{"formula": "MnSO4", "sg": "Cmcm", "xc": "PBEsol", "conventional cell volume [Å³]": 287.5, "number of formula units Z": 4}
{"formula": "GdOBr", "sg": "R-3m", "xc": "r2SCAN+rVV10", "volume of the unit cell (hexagonal axes, Z = 6) [Å³]": 386.1}
{"formula": "indium monotelluride (InTe)", "sg": "C2/m, #12", "xc": "PBE+D3(BJ)", "cell volume V [Å³]": 244.3, "number of atoms in the cell": 8, "volume per atom [Å³]": 30.53}
{"formula": "B2 CoFe", "xc": "EAM (force field)", "unit-cell volume [Å³]": 22.75, "number of atoms in the cell": 2}
{"formula": "AuSI", "sg": "P-1, #2", "xc": "r2SCAN+D3(BJ)", "volume of the unit cell [Å³]": 170.7, "number of atoms in the cell": 6}
{"formula": "YCuAgSi2", "sg": "I-4m2, #119", "xc": "r2SCAN", "volume of the conventional unit cell [Å³]": 170.3, "number of atoms in the cell": 10}
{"formula": "Ca2MnI6", "sg": "R-3, #148", "xc": "LDA", "cell volume (hexagonal axes) [Å³]": 941.5, "number of atoms in the cell": 27}
{"formula": "monoclinic barium bismuthate", "sg": "C2/m, #12", "xc": "AM05", "cell volume V [Å³]": 339.0, "number of atoms in the cell": 20}
{"formula": "Ni6CoAl", "sg": "P4/mmm, #123", "xc": "PBEsol", "unit cell volume [Å³]": 85.18, "number of atoms in the cell": 8, "volume per atom [Å³]": 10.65}
{"formula": "elpasolite Cs2KGaF6", "xc": "r2SCAN", "cell volume V [Å³]": 723.7, "number of formula units Z": 4, "volume per atom [Å³]": 18.09}
{"formula": "Ti4Pd20AgAu11In4", "sg": "P4/mmm", "xc": "r2SCAN", "cell volume V [Å³]": 642.0, "number of formula units Z": 1}
{"formula": "LiPb", "sg": "P4/mmm, #123", "xc": "PBEsol", "unit cell volume [Å³]": 43.27, "number of formula units Z": 1}
{"formula": "TaFeCoSi", "sg": "F-43m, #216", "xc": "r2SCAN+rVV10", "volume of the unit cell [Å³]": 196.6, "number of atoms in the cell": 16}
{"formula": "Ge5Si2C", "sg": "Cmm2, #35", "xc": "GFN1-xTB (tight binding)", "volume of the conventional unit cell (16 atoms) [Å³]": 327.1}
{"formula": "(HBr)(HI)2", "sg": "Cmc21, #36", "xc": "r2SCAN+rVV10", "volume of the conventional unit cell [Å³]": 622.8, "number of formula units Z": 4, "volume per atom [Å³]": 25.95}
{"formula": "Ni2AuAg3", "sg": "P4/mmm, #123", "xc": "PBEsol", "volume of the unit cell [Å³]": 87.43, "number of formula units Z": 1, "volume per atom [Å³]": 14.57}
{"formula": "Sr2MgAu", "sg": "P4/mmm, #123", "xc": "PET-OMat-S (machine-learned potential)", "volume of the unit cell (Z = 1) [Å³]": 129.6}
{"formula": "Ga3AlP4", "sg": "I-42m, #121", "xc": "r2SCAN", "volume of the unit cell [Å³]": 324.5, "number of formula units Z": 2}
{"formula": "In4Al2NP5", "sg": "Pm, #6", "xc": "MS-B86bl", "cell volume V (12 atoms) [Å³]": 269.0}
{"formula": "SnMn3O7", "sg": "P21/m, #11", "xc": "PBE+U", "unit-cell volume (22 atoms) [Å³]": 249.9}
{"formula": "monoclinic zirconia", "xc": "WC", "unit-cell volume (Z = 4) [Å³]": 140.4}
{"formula": "CrAl3", "sg": "I4/mmm", "xc": "HSE06", "volume of the unit cell (8 atoms) [Å³]": 122.1}
{"formula": "B2 ScCd", "sg": "Pm-3m, #221", "xc": "PET-OMAD-S (machine-learned potential)", "unit cell volume (2 atoms) [Å³]": 42.29}
{"formula": "TiAu2", "sg": "I4/mmm", "xc": "PBEsol", "volume of the unit cell [Å³]": 99.56, "number of formula units Z": 2}